Cr2O5 [Pmmn], at 600 K | r²SCAN+U+rVV10 | κ_lat 2.9 W/(m K) | isotope-pure lattice thermal conductivity (LTC) 2.9 W/(m K) | lattice contribution to the thermal conductivity with 100 nm grains 2.5 W/(m K) | lattice thermal diffusivity 1.0 mm²/s | CV per unit volume 2.91 MJ/(m³ K) | heat-capacity-weighted mean anharmonic linewidth relative to frequency (%) 4.5
Ga₅P₃Se₂S [Pmm2], T/K = 600 | r²SCAN | lattice contribution to the thermal conductivity parallel to a 11 W/(m K) | κph ∥ b 5.1 W/(m K) | LTC along the c-axis 6.5 W/(m K)
LaDy₃S₆ [P2₁/m], T/K = 300 | r²SCAN | κ_lat 3.4 W/(m K) | isotope-pure lattice thermal conductivity (LTC) 3.4 W/(m K) | lattice contribution to the thermal conductivity with 100 nm grains 2.2 W/(m K) | lattice thermal diffusivity 2.1 mm²/s | CV per unit volume 1.60 MJ/(m³ K) | heat-capacity-weighted mean anharmonic linewidth relative to frequency (%) 1.7
Mn₂(SO₄)(OH)₂ [C2/c], T/K = 300 | r²SCAN+U | lattice contribution to the thermal conductivity parallel to a 2.0 W/(m K) | κph ∥ b 2.3 W/(m K) | LTC along the c-axis 2.1 W/(m K)
LaCuHf₂N₄ [Cmcm], T/K = 300 | r²SCAN | lattice contribution to the thermal conductivity parallel to a 7.5 W/(m K) | κph ∥ b 4.8 W/(m K) | LTC along the c-axis 3.6 W/(m K)
antifluorite Li₂O, T/K = 300 | r²SCAN | κ_lat 23 W/(m K) | isotope-pure lattice thermal conductivity (LTC) 23 W/(m K) | lattice contribution to the thermal conductivity with 100 nm grains 18 W/(m K) | lattice thermal diffusivity 6.3 mm²/s | CV per unit volume 3.58 MJ/(m³ K) | heat-capacity-weighted mean anharmonic linewidth relative to frequency (%) 2.0
CuGa₂AsTe₂ [I4̄m2], T/K = 300 | r²SCAN+rVV10 | κ_lat 14 W/(m K) | isotope-pure lattice thermal conductivity (LTC) 14 W/(m K) | lattice contribution to the thermal conductivity with 100 nm grains 6.5 W/(m K) | lattice thermal diffusivity 9.0 mm²/s | CV per unit volume 1.55 MJ/(m³ K) | heat-capacity-weighted mean anharmonic linewidth relative to frequency (%) 0.73
Nd₂O₂(O₂) [C2/m], T/K = 300 | r²SCAN | lattice contribution to the thermal conductivity parallel to a 12 W/(m K) | κph ∥ b 12 W/(m K) | LTC along the c-axis 8.9 W/(m K)